At the r2SCAN level, TaMnFe (space group Imma, orthorhombic) shows an interband contribution to ε$_{2}$ at 0.5 eV of 33, an interband contribution to ε$_{2}$ at 0.75 eV of 27, an interband contribution to ε$_{2}$ at 1 eV of 41, an interband contribution to ε$_{2}$ at 1.25 eV of 46, an interband contribution to ε$_{2}$ at 1.5 eV of 42 and an interband contribution to ε$_{2}$ at 2 eV of 33. At the HSE06 level, ScHfMo$_{4}$ (space group F$\bar{4}$3m, cubic) (at p = 5 GPa) shows a min. optical phonon freq. at Γ (imag. as negative) of 148.8 cm^-1. At the r²SCAN+rVV10 level, SiB6As (space group P-1) shows a volume of 10.8 A^3/atom. According to r²SCAN shifted to the HSE06 gap, Y$_{2}$NpN$_{4}$ (space group Pbam, orthorhombic) has a refractive index n along [100] at λ = 589 nm of 2.82, a RI at 589 nm (along b) of 2.89 and a refractive index n$_{c}$ at 589 nm of 2.85. At the r2SCAN level, AuAlGeSe$_{4}$ (space group I$\bar{4}$, tetragonal) (keeping the AuAlSiSe$_{4}$ lattice) (remark: doubtful) shows a direction-averaged hole mass m$_{h}$ (harmonic mean) of 1.354 m_e. According to r2SCAN, Ti$_{4}$IrN$_{2}$ (space group Cmcm, orthorhombic) has a shortest Ti–N distance of 2.09 angstrom and a shortest Ti–Ir distance of 2.50 angstrom. At the r2SCAN level, InGeNbO$_{6}$ (space group P4$_{2}$nm, tetragonal) (for T = 600 K) shows a median mean free path of heat carriers of 17 nm, a median group speed of heat-conducting phonon modes of 3.5 km/s and a median phonon lifetime (heat-carrying modes) of 4.2 ps. At the r²SCAN with spin–orbit coupling level, AgSbTeO$_{6}$ (space group P$\bar{3}$1c, trigonal) (remark: The undoped crystal's own electrons and holes change the coefficient by 10 μV/K or more up to 10¹⁸ per cm³ at 600 K and up to 10²⁰ at 900 K, and the second set's often at heavier doping and lower temperature too. Those values, of which some even have their sign reversed, hang on the gap, and on giving electrons and holes the same relaxation time. r2SCAN usually makes a gap too narrow. HSE06 gives these bands a gap of 1.85 eV) shows a σ$_{aa}$/τ at zero doping and T = 600 K of 0.030 ×10¹⁸ per Ω m s, a σ$_{aa}$/τ at zero doping and T = 900 K of 0.41 ×10¹⁸ per Ω m s, a relaxation-time-normalized electrical conductivity of the undoped crystal parallel to the c axis at 600 K of 0.023 ×10¹⁸ per Ω m s and a relaxation-time-normalized electrical conductivity of the undoped crystal parallel to the c axis at 900 K of 0.30 ×10¹⁸ per Ω m s.